First-principles data

two-layer NiC4N2H8O4 slab
functional: r²SCAN+rVV10
remark: this method failed a lab check: normal stiffness
kn: 144 GPa/nm